{"formula": "Ti4SiN3", "sg": "R-3m", "xc": "r²SCAN with the coupling to phonons", "electronic heat capacity coefficient γ_el (r2SCAN functional) [mJ/(mol K²)]": 11.72}
{"formula": "perovskite calcium metaplumbate", "xc": "r2SCAN", "main component V_zz of the EFG tensor at Ca [×10²¹ V/m²]": -3.26, "η_Q(Ca)": 0.57, "magnitude of e²qQ/h at the Ca site [MHz]": 3.22, "highest zero-field quadrupole resonance frequency of the Ca nuclei [MHz]": 0.665, "main component V_zz of the EFG tensor at Pb [×10²¹ V/m²]": 6.47, "η_Q(Pb)": 0.49}
{"formula": "Ga0.75Al1.25O3", "sg": "C2/m", "case": "random alloy", "xc": "r2SCAN", "atomic volume [Å³/atom]": 9.8}
{"formula": "CsNI", "sg": "C2/m", "xc": "r²SCAN+rVV10", "energy separation ΔE to the next valence band [eV]": 0.00}